Computed values

InBAs2 (P3m1, No. 156) by RPBE -> unit-cell volume 86.70 Å³, number of formula units Z 1
NaCoAsO4 (P21) by DFT-PBE -> unit cell volume (14 atoms) 219.9 Å³
Na2PaNpO6 (P21/c, No. 14) by DFT-r2SCAN -> unit cell volume 284.2 Å³, number of formula units Z 2, volume per atom 14.21 Å³
AcScUO6 (P-31c, No. 163) by DFT-r2SCAN -> conventional cell volume (18 atoms) 284.9 Å³, volume per atom 15.83 Å³